* WAlB (Cmcm): PBEsol bulk modulus K 239 GPa
* hcp Cd (P63/mmc): PBEsol bulk modulus K 56 GPa [observed: bulk modulus 46 GPa (hcp, isothermal)]